Simulation summary

With DFT-r2SCAN, we obtain for Ca4 Ge1 In3 (space group Pmm2) a Drude plasma frequency of 3.36 eV, a root-mean-square Fermi velocity of 5.04 ×10⁵ m/s, a ρ<sub>0</sub> × λ of 25.0 ×10⁻¹⁶ Ω m², a minimum plasma energy ħω_p of 1.41 eV, a highest plasma frequency ω<sub>p</sub> in any direction of 5.02 eV and a best-axis ρλ of 13.2 ×10⁻¹⁶ Ω m².

Calculations on Cu4 Pt3 Zn1 (space group Immm) with DFT-r2SCAN yield a Drude plasma frequency of 5.02 eV, a root-mean-square Fermi velocity of 6.18 ×10⁵ m/s, a ρ<sub>0</sub> × λ of 13.8 ×10⁻¹⁶ Ω m², a minimum plasma energy ħω_p of 4.46 eV, a highest plasma frequency ω<sub>p</sub> in any direction of 5.68 eV and a best-axis ρλ of 11.7 ×10⁻¹⁶ Ω m².

Calculations on B4 Rh5 Ru1 (space group C2/m) with DFT-r2SCAN yield a Drude plasma frequency of 4.64 eV, a root-mean-square Fermi velocity of 4.00 ×10⁵ m/s, a ρ<sub>0</sub> × λ of 10.2 ×10⁻¹⁶ Ω m², a minimum plasma energy ħω_p of 3.86 eV, a highest plasma frequency ω<sub>p</sub> in any direction of 5.70 eV and a best-axis ρλ of 6.80 ×10⁻¹⁶ Ω m².

Calculations on Ge5 La8 S1 (space group I-4) with DFT-r2SCAN yield a Drude plasma frequency of 1.55 eV, a root-mean-square Fermi velocity of 2.00 ×10⁵ m/s, a ρ<sub>0</sub> × λ of 44.9 ×10⁻¹⁶ Ω m², a minimum plasma energy ħω_p of 1.47 eV, a highest plasma frequency ω<sub>p</sub> in any direction of 1.59 eV and a best-axis ρλ of 43.8 ×10⁻¹⁶ Ω m².

With DFT-r2SCAN, we obtain for Ir5 Mo1 Zr6 (space group Cmmm) a Drude plasma frequency of 4.83 eV, a root-mean-square Fermi velocity of 5.42 ×10⁵ m/s, a ρ<sub>0</sub> × λ of 11.8 ×10⁻¹⁶ Ω m², a minimum plasma energy ħω_p of 4.51 eV, a highest plasma frequency ω<sub>p</sub> in any direction of 5.35 eV and a best-axis ρλ of 9.63 ×10⁻¹⁶ Ω m².

With DFT-r2SCAN, we obtain for Ge1 Ti2 (space group Pnma) a Drude plasma frequency of 2.10 eV, a root-mean-square Fermi velocity of 2.42 ×10⁵ m/s, a ρ<sub>0</sub> × λ of 28.5 ×10⁻¹⁶ Ω m², a minimum plasma energy ħω_p of 1.37 eV, a highest plasma frequency ω<sub>p</sub> in any direction of 3.03 eV and a best-axis ρλ of 14.2 ×10⁻¹⁶ Ω m².

Calculations on Al3 Si1 Y2 (space group Pmm2) with DFT-r2SCAN yield a Drude plasma frequency of 3.58 eV, a root-mean-square Fermi velocity of 5.24 ×10⁵ m/s, a ρ<sub>0</sub> × λ of 22.0 ×10⁻¹⁶ Ω m², a minimum plasma energy ħω_p of 2.99 eV, a highest plasma frequency ω<sub>p</sub> in any direction of 3.96 eV and a best-axis ρλ of 18.5 ×10⁻¹⁶ Ω m².

Calculations on HfZr2Ge2 (space group P4/mbm) with DFT-r2SCAN yield a Drude plasma frequency of 3.19 eV, a root-mean-square Fermi velocity of 3.19 ×10⁵ m/s, a ρ<sub>0</sub> × λ of 16.0 ×10⁻¹⁶ Ω m², a minimum plasma energy ħω_p of 2.99 eV, a highest plasma frequency ω<sub>p</sub> in any direction of 3.56 eV and a best-axis ρλ of 12.8 ×10⁻¹⁶ Ω m².